DFT results

BiNaF6 (space group R-3) / DFT (r2SCAN) / volume of the unit cell (hexagonal axes, 24 atoms): 375.1 Å³
FeGaO3 (space group R-3) / DFT (PBE) / volume of the unit cell (hexagonal axes): 308.1 Å³ / number of atoms in the cell: 30 / volume per atom: 10.27 Å³
AlTi (space group P3m1) / MEAM (force field) / volume of the unit cell: 170.4 Å³ / number of atoms in the cell: 10 / volume per atom: 17.04 Å³
NiV (space group P4/mmm) / hybrid DFT (HSE06) / volume of the unit cell (Z = 1): 22.95 Å³
FeLi2F5 (space group Cm) / r2SCAN+U / volume of the unit cell (16 atoms): 170.4 Å³
Tutton salt Tl2Zn(SeO4)2·6H2O / DFT (r2SCAN) / volume of the unit cell: 709.9 Å³ / number of atoms in the cell: 62
TaNbCo6Al4 (space group I4/mmm) / MACE-MPA-0 (machine-learned potential) / volume of the unit cell (24 atoms): 301.6 Å³
NaK5Se3 (space group P-62m) / DFT (PBEsol) / volume of the unit cell: 318.2 Å³ / number of formula units Z: 1 / volume per atom: 35.36 Å³
Al4Fe3Mn (space group P4/mmm) / MACE-MPA-0 (machine-learned potential) / volume of the unit cell (8 atoms): 96.32 Å³
zinc-blende ZnSe / DFT (PBEsol) / volume of the unit cell: 183.7 Å³ / number of formula units Z: 4
Hg7S6Se (space group R3m) / DFT-LDA / volume of the unit cell (hexagonal axes): 1061 Å³ / number of formula units Z: 3 / volume per atom: 25.25 Å³
CrW3O12 (space group P4/mmm) / LAK / volume of the unit cell (16 atoms): 215.8 Å³
BaC2 (space group C2/m) / DFT (PBEsol) / volume of the unit cell (Z = 2): 136.1 Å³
Ta3Nb3Ge2 (space group R32) / DFT (PBEsol) / volume of the unit cell (hexagonal axes): 400.7 Å³ / number of formula units Z: 3
ZnSnHg3Te5 (space group R3m) / DFT-LDA / volume of the unit cell (hexagonal axes): 790.0 Å³ / number of atoms in the cell: 30 / volume per atom: 26.33 Å³
ScGaO3 (space group P-3c1) / PBE0 / volume of the unit cell (30 atoms): 326.4 Å³ / volume per atom: 10.88 Å³
SnPbS2 (space group R-3m) / DFT (PBEsol) / volume of the unit cell (hexagonal axes, Z = 3): 296.0 Å³
Al3Ag (space group I4/mmm) / AM05 / volume of the unit cell: 131.0 Å³ / number of atoms in the cell: 8 / volume per atom: 16.38 Å³
Ni2CsTe2 (space group I4/mmm) / DFT (r2SCAN) / volume of the unit cell (Z = 2): 270.6 Å³
thortveitite (Sc2Si2O7) / SevenNet-l3i5 (machine-learned potential) / volume of the unit cell (22 atoms): 260.2 Å³ / volume per atom: 11.83 Å³
wurtzite InN (space group P6_3mc) / vdW-DF3-opt2 / volume of the unit cell (4 atoms): 62.92 Å³ / volume per atom: 15.73 Å³
Sn3Si5 (space group P-43m) / DFT (PBEsol) / volume of the unit cell: 200.1 Å³ / number of formula units Z: 1
BaSrPtZn (space group R3m) / DFT (PBEsol) / volume of the unit cell (hexagonal axes): 405.2 Å³ / number of atoms in the cell: 12
Al5W2Nb (space group P4/mmm) / DFT (PBEsol) / volume of the unit cell: 122.7 Å³ / number of formula units Z: 1